Simulation summary

crystal; symmetry; functional; result
ScZrTa2C4; I4/mmm; DFT (r2SCAN); "electronic density of states N(EF) with SO coupling 0.19 per eV per atom; cohesive energy per atom with spin-orbit coupling (SOC) 7.72 eV per atom"
BaGa2As2O7; Pnma; DFT (r2SCAN); magnetization M 0.00 Bohr magnetons per atom